InBi (001) (P4/nmm) on YN (100) (Fm-3m) by r²SCAN+rVV10 -> shortest interatomic distance across the interface 2.82 Å, interface dipole potential 1.29 eV
LaCeBr6 [P-6] by r²SCAN+U -> calculated smallest direct gap 2.01 eV
orthorhombic perovskite strontium hafnium oxide [Pnma] by HSE06 -> net magnetization 0.00 Bohr magnetons per atom
CrZrN2 [Pnma], u: 5.7, j: 0.53, double counting: following, bands: pbesol, kelvin: 600 by PBEsol+DMFT at 600 K with U = 5.7 eV and J = 0.53 eV -> spectral weight on magnetic ions normalised to the total at the poorer edge of the DMFT energy gap, assigned 0 if there is no gap or a broad band sets it 0.00 %